Simulation summary

Experiment gives TiS (α) a thermal conductivity of 4.81 W/(m K). r²SCAN gives titanium(II) sulfide (P-6m2, hexagonal) (temp. 300 K) (remark: metallic, and in good metals electrons carry most of the heat; the lattice part leaves out scattering by electrons, so may be too high) a lattice contribution to the thermal conductivity parallel to a of 54 W/(m K), a lattice thermal conductivity along the b axis of 54 W/(m K) and a c-axis lattice thermal conductivity of 89 W/(m K).